Pb$_3$CdS$_4$ in #47 by DFT (PBEsol) → cell volume 193.6 Å³, number of atoms in the cell 8
Al$_3$F$_{11}$ in #141 by r2SCAN meta-GGA → cell volume (Z = 8) 1350 Å³